First-principles data

* Ba10CaY4Cu15O35 in No. 2: r²SCAN distance between the nearest copper and oxygen atoms 1.85 Å, distance between the nearest yttrium and oxygen atoms 2.36 Å, distance between the nearest calcium and oxygen atoms 2.45 Å, distance between the nearest barium and oxygen atoms 2.72 Å
* Fr2SiP2 in Ibam: r2SCAN+rVV10 distance between the nearest silicon and phosphorus atoms 2.28 Å, distance between the nearest francium and phosphorus atoms 3.53 Å
* GaMoF6 in No. 148: r2SCAN+U distance between the nearest gallium and fluorine atoms 1.89 Å, distance between the nearest molybdenum and fluorine atoms 2.07 Å
* D03 PrMg3: r²SCAN dNN(Mg–Mg) 3.22 Å, distance between the nearest praseodymium and magnesium atoms 3.22 Å